{"compound": "HfCoGa5", "space_group": "P4/mmm", "method": "DFT-r2SCAN", "unit-cell volume (7 atoms) [Å³]": 109.6}
{"compound": "V2CTe", "space_group": "P63/mmc", "method": "DFT (LDA)", "unit-cell volume [Å³]": 105.4, "number of formula units Z": 2}
{"compound": "Al2B4N5Sb", "space_group": "R3", "method": "DFT-r2SCAN", "unit-cell volume (hexagonal axes) [Å³]": 353.2, "number of atoms in the cell": 36}
{"compound": "Ti3GaN", "space_group": "Cmcm", "method": "DFT-r2SCAN", "unit-cell volume (20 atoms) [Å³]": 270.8}
{"compound": "Al3PSb2", "space_group": "P3m1", "method": "DFT-PBEsol", "unit-cell volume (12 atoms) [Å³]": 312.7, "volume per atom [Å³]": 26.06}
{"compound": "AgP2BiSe6", "space_group": "R-3", "method": "PBE+D3(BJ)", "unit-cell volume (hexagonal axes) [Å³]": 1485, "number of atoms in the cell": 60}
{"compound": "Ca3ZnO", "space_group": "Pm-3m", "method": "DFT-r2SCAN", "unit-cell volume (5 atoms) [Å³]": 110.8, "volume per atom [Å³]": 22.16}
{"compound": "Ta2Pd9Cu", "space_group": "P4/mmm", "method": "DFT-r2SCAN", "unit-cell volume (12 atoms) [Å³]": 178.9, "volume per atom [Å³]": 14.91}
{"compound": "BiSb3P4S4", "space_group": "P1", "method": "optB88-vdW", "unit-cell volume [Å³]": 334.8, "number of atoms in the cell": 12}
{"compound": "wurtz-stannite Cu2MgSiSe4", "method": "DFT-HSE06", "unit-cell volume [Å³]": 356.8, "number of formula units Z": 2}
{"compound": "CsCl-type LuIr", "method": "optB86b-vdW", "unit-cell volume [Å³]": 37.00, "number of atoms in the cell": 2, "volume per atom [Å³]": 18.50}
{"compound": "D03 NdMg3", "method": "DFT-r2SCAN", "unit-cell volume [Å³]": 405.8, "number of atoms in the cell": 16}
{"compound": "NbP", "space_group": "I41md", "method": "DFT-PBE", "unit-cell volume (8 atoms) [Å³]": 127.8}
{"compound": "Al4CO4", "space_group": "Cmc21", "method": "DFT-HSE06", "unit-cell volume (Z = 4) [Å³]": 446.0, "volume per atom [Å³]": 12.39}
{"compound": "Mn4Co11Ge5", "space_group": "I4/m", "method": "DFT-r2SCAN", "unit-cell volume [Å³]": 462.8, "number of formula units Z": 2}
{"compound": "Pb3Zr2SnO9", "space_group": "Cm", "method": "DFT-PBEsol", "unit-cell volume (Z = 2) [Å³]": 428.5, "volume per atom [Å³]": 14.28}